Formula	Space group	System	Method	Remark	Result
Sr₂Cu₂O₅	Pbam	-	r2SCAN	-	color coordinate L* 75; colour parameter a* -2; CIELAB b* -1; CIELAB chroma C* 3
Ba₂CoZnO₂Se₂	P3m1	on the lattice of Sr2CoZnO2Se2	PBEsol+DMFT	-	computed bandgap energy 2.28 eV
Y₅Ru₂Zn	I4/mcm	-	r2SCAN	-	K_0 60 GPa
TiNbN₂	P4/mmm	-	r2SCAN	-	volume 10.2 Å^3/atom
amorphous Ta₂O₅–Al₂O₃–GeO₂ (51.7 mol% Ta₂O₅, 20.7 mol% Al₂O₃, 27.6 mol% GeO₂)	-	-	r2SCAN with HSE06's shift	a learned potential made the glass	computed optical band gap (Tauc) 4.807 eV; n at 633 nm 1.962
Ca2Ag3InSn4	P-4m2	-	r2SCAN	-	color coordinate L* 78; colour parameter a* -2; CIELAB b* -3; CIELAB chroma C* 3
C₄H₄N₈O₂	P2₁/c	-	r2SCAN+rVV10 shifted to the HSE06 gap	-	long-wavelength limit of the optical refractive index n_∞ 1.84; clamped-ion dielectric permittivity ε(∞) 3.38; n(589 nm) 1.92; optical anisotropy Δn in the long-wavelength limit 0.651; birefringence (λ = 589 nm) 0.801; ν_d 10
Sr₁₆PbSn₇O₃₂	P2/m	-	r2SCANh	-	density ρ 5.87 g/cc
cubic YMg(100)/orthorhombic Ca₂Sn(001) stack	-	-	r2SCAN+rVV10	this method failed a lab check: work of separation	interfacial work of separation 1.22 J m-2
hexagonal TaB₂(0001)/hexagonal AlN(11-20) stack, fit 3	-	-	r2SCAN+rVV10	this method failed a lab check: work of separation	interfacial work of separation 2.66 J m-2
Zr₃TeI₇	P3m1	-	r2SCAN+rVV10 shifted to the HSE06 gap	-	ordinary refractive index at 589 nm 3.12; RI at 589 nm (along c) 2.15
Cs₂LiVS₄	Fddd	at 300 K	r2SCAN+rVV10	-	v_median of heat carriers along the axis of largest κ 1.3 km/s; τ_median of heat carriers along the axis of largest κ 1.8 ps
(102) Zr₆O₂N surface	Pnnm	-	r2SCAN	-	surface energy σ 1.95 J m-2
MnTi(PO4)2	R3	-	r2SCAN+U	-	VBM offset between the two spin channels 1.27 eV; energy of the other spin channel's band edge above the conduction band minimum 0.00 eV
GaAlNAs	P222₁	-	PBEsol	-	computed bandgap energy 0.00 eV
Mg2GeS4	Pnma	(100) surface, ending in Mg over 2 S, from the bulk band edges	HSE06	-	surface electron affinity 4.14 eV